Simulation summary

Within r2SCAN and r2SCAN+rVV10, MgCdSe2 (space group No. 8) is found to have a static dielectric constant ε_0 of 8.0.